Computed values

Formula; Symmetry; Functional; r2SCAN volume at 300 K including vibrational effects [Å³/atom]
orthorhombic CaYZn₁₀; Pmmm; r²SCAN, at 300 K with vibrations; 17.08
rhombohedral Hg₃Ga₂S₆; R3; r²SCAN+rVV10, at 300 K with vibrations; 24.16